DFT results

compound	space group	functional	result
CaY2Se4	Pnma	r2SCAN+rVV10	effective mass of holes in the c direction 0.29 mₑ; hole effective mass along the a axis 1.2 mₑ; hole mass along the b-axis 2.3 mₑ
MnPd2O6	P-31m, trigonal	r2SCAN+rVV10	hole eff. mass (ab plane) 2.8 mₑ; effective mass of holes in the c direction 4.0 mₑ
ordered Ba0.8Ca0.2S	R-3m, rhombohedral	r2SCAN+rVV10	hole eff. mass (ab plane) 1.6 mₑ; effective mass of holes in the c direction 1.8 mₑ
KAuAsS3	C2/m, monoclinic	r2SCAN+rVV10	hole mass along the b-axis 0.45 mₑ; effective mass of holes at an angle of 16° to [101] 0.88 mₑ; effective mass of holes at an angle of 9° to [10−1] 4.5 mₑ
FrMgAuS2	Cmme, orthorhombic	r2SCAN+rVV10	hole effective mass along the a axis 0.23 mₑ; effective mass of holes in the c direction 1.5 mₑ; hole mass along the b-axis 21 mₑ
Ruddlesden–Popper K3Cd2F7	I4/mmm, tetragonal	r2SCAN	hole eff. mass (ab plane) 1.4 mₑ
Na3Cr2TiSe6	C2/m, monoclinic	r2SCAN	hole eff. mass (13° from a) 0.64 mₑ; hole mass along the b-axis 2.9 mₑ; hole eff. mass (13° from ab-plane normal) 4.6 mₑ
Al2GeSe	I-42d, tetragonal	r2SCAN	hole eff. mass (ab plane) 0.49 mₑ; effective mass of holes in the c direction 0.76 mₑ
K2Mg2Si2O7	P-31m, trigonal	r2SCAN	hole eff. mass (ab plane) 4.3 mₑ; effective mass of holes in the c direction 2.6 mₑ
CaAg2RuF8	P2/m, monoclinic	r2SCAN	effective mass of holes in the c direction 36 mₑ
C16H14CuIN2S3	P-1, triclinic	r2SCAN+rVV10	hole effective mass along the a axis 9.5 mₑ
CaZnMn(AsO4)2(OH)·H2O	P1, triclinic	r2SCAN+U	hole effective mass m_h* at 15° from the b* axis 17 mₑ; hole effective mass m_h* at 13° from [001] 30 mₑ; effective hole mass along a direction tilted 14° from the normal to the b–c plane 49 mₑ
AgCrS2 (silver chromium disulfide)	R3m, rhombohedral	r2SCAN	hole eff. mass (ab plane) 2.6 mₑ; effective mass of holes in the c direction 1.5 mₑ
MgGaVO4	Imma, orthorhombic	r2SCAN+U	effective mass of holes in the c direction 3.6 mₑ; hole effective mass along the a axis 7.2 mₑ; hole mass along the b-axis 10 mₑ
BaB2C2	I4/mcm, tetragonal	r2SCAN	hole eff. mass (ab plane) 0.71 mₑ; effective mass of holes in the c direction 0.69 mₑ
scheelite-type silver pertechnetate	-	r2SCAN	hole eff. mass (ab plane) 2.0 mₑ; effective mass of holes in the c direction 34 mₑ
Fe2Si2O7	P21/c, monoclinic	r2SCAN+U	hole eff. mass (7° from a) 8.8 mₑ; hole mass along the b-axis 28 mₑ; hole eff. mass (7° from ab-plane normal) 30 mₑ
NaBiMnF6	P-31c	r2SCAN+U	hole eff. mass (ab plane) 14 mₑ; effective mass of holes in the c direction 5.3 mₑ
Sn2SF2	C2/m	r2SCAN+rVV10	hole mass along the b-axis 0.48 mₑ; hole eff. mass (5° from a) 0.56 mₑ; hole eff. mass (5° from ab-plane normal) 2.8 mₑ
CsCmSe2	R-3m, rhombohedral	r2SCAN+rVV10	hole eff. mass (ab plane) 0.58 mₑ; effective mass of holes in the c direction 6.9 mₑ
C2H12GaN2O11P3	Cc, monoclinic	r2SCAN+rVV10	effective mass of holes in the c direction 4.8 mₑ
Ag2Te2O5	Ima2, orthorhombic	r2SCAN+rVV10	hole mass along the b-axis 0.99 mₑ; hole effective mass along the a axis 1.5 mₑ; effective mass of holes in the c direction 1.5 mₑ
C5H4Br2S4	P21/c, monoclinic	r2SCAN+rVV10	hole eff. mass (11° from a) 3.3 mₑ; hole eff. mass (11° from ab-plane normal) 4.8 mₑ; hole mass along the b-axis 16 mₑ
CuCrSe2 (copper chromium diselenide)	R3m, rhombohedral	r2SCAN	hole eff. mass (ab plane) 0.95 mₑ; effective mass of holes in the c direction 0.74 mₑ